Calculated properties

Compound	Space group	Method	Result
GeSi3C4	R3m	GGA-PBEsol	volume of the unit cell (hexagonal axes) 261.6 Å³; number of formula units Z 3
gold dioxide	P4_2/mnm	r²SCAN	volume of the unit cell 70.86 Å³; number of atoms in the cell 6; volume per atom 11.81 Å³
FeRh4CuGa2	P4/mmm	r²SCAN	volume of the unit cell (Z = 1) 106.0 Å³; volume per atom 13.25 Å³
Co2Pd2Si3Ge	Pm	PET-OMat-S (machine-learned potential)	volume of the unit cell 110.3 Å³; number of atoms in the cell 8
PrTeCl	P4/nmm	r2SCAN+rVV10	volume of the unit cell (Z = 2) 165.7 Å³
MnNiSn	F-43m	r²SCAN	volume of the unit cell (12 atoms) 205.1 Å³
FePd10Al	P3m1	r²SCAN	volume of the unit cell (12 atoms) 175.3 Å³; volume per atom 14.61 Å³
CsNp3O9	P6/mmm	r²SCAN	volume of the unit cell (Z = 1) 227.8 Å³